Computed values

compound & symmetry & method & result \\
\hline
HfTiTaNb & P4mm & r²SCAN & states at Fermi level with spin-orbit coupling 1.15 per eV per atom; cohesive energy with spin-orbit coupling 6.08 eV/atom \\
LaAu2ZnGe & #119 & r²SCAN & states at Fermi level with spin-orbit coupling 0.41 per eV per atom \\
FeRhIr2 & #139 & r²SCAN & states at Fermi level with spin-orbit coupling 0.72 per eV per atom; cohesive energy with spin-orbit coupling 5.76 eV/atom \\
Co3Bi2S2 & #12 & r2SCAN+rVV10 & states at Fermi level with spin-orbit coupling 0.34 per eV per atom \\
LaIr2Zn5 & #71 & r²SCAN & states at Fermi level with spin-orbit coupling 0.35 per eV per atom; cohesive energy with spin-orbit coupling 3.38 eV/atom \\
Ho2YbSe4 & #62 & r2SCAN+rVV10 & states at Fermi level with spin-orbit coupling 0.71 per eV per atom \\
La5PTe5 & #12 & r2SCAN+rVV10 & states at Fermi level with spin-orbit coupling 0.40 per eV per atom \\
Ce2Pt2Cd & #127 & r²SCAN & states at Fermi level with spin-orbit coupling 1.24 per eV per atom \\
CaSc3Pt8 & #160 & r²SCAN & states at Fermi level with spin-orbit coupling 0.63 per eV per atom; cohesive energy with spin-orbit coupling 5.60 eV/atom \\
WFe5Ir6 & #71 & r²SCAN & states at Fermi level with spin-orbit coupling 0.61 per eV per atom; cohesive energy with spin-orbit coupling 5.92 eV/atom \\
WCr2 & #227 & r²SCAN & states at Fermi level with spin-orbit coupling 1.27 per eV per atom; cohesive energy with spin-orbit coupling 4.59 eV/atom \\
Cu2HgSnSe4 & #31 & r2SCAN+rVV10 & states at Fermi level with spin-orbit coupling 0.00 per eV per atom \\
YPdPt2 & #123 & r²SCAN & states at Fermi level with spin-orbit coupling 0.65 per eV per atom \\
Co2NiSb6 & #162 & r²SCAN & states at Fermi level with spin-orbit coupling 0.47 per eV per atom \\
AgAuSb4 & #10 & r2SCAN+rVV10 & states at Fermi level with spin-orbit coupling 0.45 per eV per atom \\
Ti4Sb2N & #55 & r²SCAN & states at Fermi level with spin-orbit coupling 0.63 per eV per atom \\